{"formula": "Sn2Ge2S2TeSe", "sg": "Pm", "xc": "LDA", "volume of the unit cell [Å³]": 189.6, "number of formula units Z": 1, "volume per atom [Å³]": 23.70}
{"formula": "ZnMgS2", "sg": "Cm", "xc": "PBEsol", "volume of the unit cell [Å³]": 667.3, "number of formula units Z": 8, "volume per atom [Å³]": 20.85}
{"formula": "Ta3Ti2C4O", "sg": "R-3m", "xc": "r²SCAN", "volume of the unit cell (hexagonal axes, Z = 3) [Å³]": 321.6}
{"formula": "GaCu3O6", "sg": "R3", "xc": "r²SCAN", "volume of the unit cell (hexagonal axes, 30 atoms) [Å³]": 284.4, "volume per atom [Å³]": 9.480}
{"formula": "Pb3SrS4", "sg": "R-3m", "xc": "AM05", "volume of the unit cell (hexagonal axes) [Å³]": 630.1, "number of atoms in the cell": 24}
{"formula": "ZrO2", "sg": "Pnma", "xc": "PET-OMat-S+D3(BJ) (machine-learned potential)", "volume of the unit cell [Å³]": 170.3, "number of formula units Z": 4, "volume per atom [Å³]": 14.19}
{"formula": "C14H9BrOS", "sg": "P21", "xc": "r2SCAN+rVV10", "volume of the unit cell [Å³]": 542.4, "number of formula units Z": 2}
{"formula": "Mo2VC2", "sg": "Cm", "xc": "r²SCAN", "volume of the unit cell (30 atoms) [Å³]": 334.5}
{"formula": "Na2PtCuAl4Ge2", "sg": "P4/nmm", "xc": "r²SCAN", "volume of the unit cell (20 atoms) [Å³]": 361.6}
{"formula": "Ga2TeSe", "sg": "P3m1", "xc": "PET-MAD-S 1.6+D3(BJ) (machine-learned potential)", "volume of the unit cell [Å³]": 217.7, "number of formula units Z": 2, "volume per atom [Å³]": 27.21}
{"formula": "PtCu2Al", "sg": "F-43m", "xc": "SevenNet-0 (machine-learned potential)", "volume of the unit cell [Å³]": 213.0, "number of formula units Z": 4, "volume per atom [Å³]": 13.31}
{"formula": "PbRb2O3", "sg": "Pnma", "xc": "HSE06", "volume of the unit cell (Z = 4) [Å³]": 491.5}